| formula | symmetry | theory | partial DOS of Zr 4d states at EF per eV and Zr atom | partial DOS of V 3d states at EF per eV and V atom | partial DOS of Ni 3d states at EF per eV and Ni atom |
|---|---|---|---|---|---|
| Zr2V3Ni | R-3m | DFT (r2SCAN) | 0.66 | 1.13 | 0.58 |